DFT results

## tetragonal AlTaO4 (I41md), V_O center, Wyckoff site 8b, x = 0, y = 0.2, z = 0.25
r²SCAN with HSE06 band edges results
remark: further charges may be stable
zero phonon line (hole capture at charge +1): 3.36 eV
relaxation energy (hole capture at charge +1): 1.21 eV
mean phonon energy (hole capture at charge +1): 66 meV
lower bound on the Huang Rhys factor (hole capture at charge +1): 18.4
classical barrier to nonradiative capture (hole capture at charge +1): 0.95 eV
emission peak if radiative (hole capture at charge +1): 2.15 eV

## monoclinic Sr2MnHfO6 (C2/m), T/K = 300
r²SCAN+U results
cubic forces at classical thermal displacements percent of harmonic: 13
four phonon percent of heat carrying phonons scattering: 17
tunnelling percent of conductivity: 10

## rhombohedral CaMg4Zn2 (R-3m)
DFT-r2SCAN results
quadrupole coupling size (Zn): 7.47 MHz
highest NQR line (Zn): 2.24 MHz

## trigonal HfZr2Se6 (P-3m1)
r²SCAN+rVV10 results
energy of formation: -1.56 eV/atom